Simulation summary

r2SCAN + spin-orbit coupling run on CsPb3Br7 (C2/m) finished: spin splitting of the valence band = 0.00 meV, valence-band spin-splitting coefficient α = 0.00 eV Å, magnitude of the conduction-band spin splitting = 0.00 meV, conduction band spin splitting parameter αc = 0.00 eV Å
r2SCAN + spin-orbit coupling run on Li3NbO4 (lithium orthoniobate) (I4/mmm) finished: spin splitting of the valence band = 0.00 meV, valence-band spin-splitting coefficient α = 0.00 eV Å, magnitude of the conduction-band spin splitting = 0.00 meV, conduction band spin splitting parameter αc = 0.00 eV Å
r2SCAN + spin-orbit coupling run on Ac2SiCl2 (P-3m1) finished: spin splitting of the valence band = 0.00 meV, valence-band spin-splitting coefficient α = 0.00 eV Å, magnitude of the conduction-band spin splitting = 0.00 meV, conduction band spin splitting parameter αc = 0.00 eV Å
r2SCAN + spin-orbit coupling run on CsLaGeI6 (P312) finished: spin splitting of the valence band = 80 meV, magnitude of the conduction-band spin splitting = 24 meV
r2SCAN + spin-orbit coupling run on NaCuRe2O8 (C2/m) finished: spin splitting of the valence band = 0.00 meV, valence-band spin-splitting coefficient α = 0.00 eV Å, magnitude of the conduction-band spin splitting = 0.00 meV, conduction band spin splitting parameter αc = 0.00 eV Å
r2SCAN + spin-orbit coupling run on SnGe(PO4)2 (C2/m) finished: spin splitting of the valence band = 0.00 meV, valence-band spin-splitting coefficient α = 0.00 eV Å, magnitude of the conduction-band spin splitting = 0.00 meV, conduction band spin splitting parameter αc = 0.00 eV Å
r2SCAN + spin-orbit coupling run on KTa3O6(TeO3)2 (Pbcm) finished: spin splitting of the valence band = 0.00 meV, valence-band spin-splitting coefficient α = 0.00 eV Å, magnitude of the conduction-band spin splitting = 0.00 meV, conduction band spin splitting parameter αc = 0.00 eV Å
r2SCAN + spin-orbit coupling run on Cs2CdZrS4 (Fddd) finished: spin splitting of the valence band = 0.00 meV, valence-band spin-splitting coefficient α = 0.00 eV Å, magnitude of the conduction-band spin splitting = 0.00 meV, conduction band spin splitting parameter αc = 0.00 eV Å
r2SCAN + spin-orbit coupling run on SrLaTcN4 (P2_1/m) finished: spin splitting of the valence band = 0.00 meV, valence-band spin-splitting coefficient α = 0.00 eV Å, magnitude of the conduction-band spin splitting = 0.00 meV, conduction band spin splitting parameter αc = 0.00 eV Å
r2SCAN + spin-orbit coupling run on C5H5AuClNO (P-1) finished: spin splitting of the valence band = 0.00 meV, valence-band spin-splitting coefficient α = 0.00 eV Å, magnitude of the conduction-band spin splitting = 0.00 meV, conduction band spin splitting parameter αc = 0.00 eV Å
r2SCAN + spin-orbit coupling run on C21H15N3O (P-1) finished: spin splitting of the valence band = 0.00 meV, valence-band spin-splitting coefficient α = 0.00 eV Å, magnitude of the conduction-band spin splitting = 0.00 meV, conduction band spin splitting parameter αc = 0.00 eV Å
r2SCAN + spin-orbit coupling run on Sr2NF (I41/amd) finished: spin splitting of the valence band = 0.00 meV, valence-band spin-splitting coefficient α = 0.00 eV Å, magnitude of the conduction-band spin splitting = 0.00 meV, conduction band spin splitting parameter αc = 0.00 eV Å
r2SCAN + spin-orbit coupling run on Sc2Zr2O7 (C2/m) finished: spin splitting of the valence band = 0.00 meV, valence-band spin-splitting coefficient α = 0.00 eV Å, magnitude of the conduction-band spin splitting = 0.00 meV, conduction band spin splitting parameter αc = 0.00 eV Å
r2SCAN + spin-orbit coupling run on C16H24AgKN4O12 (I4/m) finished: spin splitting of the valence band = 0.00 meV, valence-band spin-splitting coefficient α = 0.00 eV Å, magnitude of the conduction-band spin splitting = 0.00 meV, conduction band spin splitting parameter αc = 0.00 eV Å
r2SCAN + spin-orbit coupling run on CaGeP2 (C2/c) finished: spin splitting of the valence band = 0.00 meV, valence-band spin-splitting coefficient α = 0.00 eV Å, magnitude of the conduction-band spin splitting = 0.00 meV, conduction band spin splitting parameter αc = 0.00 eV Å
r2SCAN + spin-orbit coupling run on C12H10I3N2Sb (P-1) finished: spin splitting of the valence band = 0.00 meV, valence-band spin-splitting coefficient α = 0.00 eV Å, magnitude of the conduction-band spin splitting = 0.00 meV, conduction band spin splitting parameter αc = 0.00 eV Å
r2SCAN + spin-orbit coupling run on Cs2RbHfOF5 (I4mm) finished: spin splitting of the valence band = 0.00 meV, magnitude of the conduction-band spin splitting = 0.00 meV
r2SCAN + spin-orbit coupling run on NaIn2GaF6 (Fm-3m) finished: spin splitting of the valence band = 0.00 meV, valence-band spin-splitting coefficient α = 0.00 eV Å, magnitude of the conduction-band spin splitting = 0.00 meV, conduction band spin splitting parameter αc = 0.00 eV Å
r2SCAN + spin-orbit coupling run on kieserite (MgSO4·H2O) finished: spin splitting of the valence band = 0.00 meV, valence-band spin-splitting coefficient α = 0.00 eV Å, magnitude of the conduction-band spin splitting = 0.00 meV, conduction band spin splitting parameter αc = 0.00 eV Å
r2SCAN + spin-orbit coupling run on C4H7N8NaO3 (P-1) finished: spin splitting of the valence band = 0.00 meV, valence-band spin-splitting coefficient α = 0.00 eV Å, magnitude of the conduction-band spin splitting = 0.00 meV, conduction band spin splitting parameter αc = 0.00 eV Å
r2SCAN + spin-orbit coupling run on Cs3KCr2O8 (P-3m1) finished: spin splitting of the valence band = 0.00 meV, valence-band spin-splitting coefficient α = 0.00 eV Å, magnitude of the conduction-band spin splitting = 0.00 meV, conduction band spin splitting parameter αc = 0.00 eV Å
r2SCAN + spin-orbit coupling run on C6H10Cl4N2Pt (P2_1/c) finished: spin splitting of the valence band = 0.00 meV, valence-band spin-splitting coefficient α = 0.00 eV Å, magnitude of the conduction-band spin splitting = 0.00 meV, conduction band spin splitting parameter αc = 0.00 eV Å
r2SCAN + spin-orbit coupling run on Fr2Ga2SeS3 (P1) finished: spin splitting of the valence band = 49 meV, valence-band spin-splitting coefficient α = 0.43 eV Å, magnitude of the conduction-band spin splitting = 0.00 meV
r2SCAN + spin-orbit coupling run on C30H36N2O2 (P-1) finished: spin splitting of the valence band = 0.00 meV, valence-band spin-splitting coefficient α = 0.00 eV Å, magnitude of the conduction-band spin splitting = 0.00 meV, conduction band spin splitting parameter αc = 0.00 eV Å